Simulation summary

cubic ZnBe3Se4 [#215] by r²SCAN → C_v(50 K) 37.6 J/(mol K), C_v(100 K) 86.4 J/(mol K), C_v(200 K) 142.4 J/(mol K), C_v(298 K) 168.0 J/(mol K), C_v(600 K) 190.4 J/(mol K), C_v(1000 K) 196.0 J/(mol K)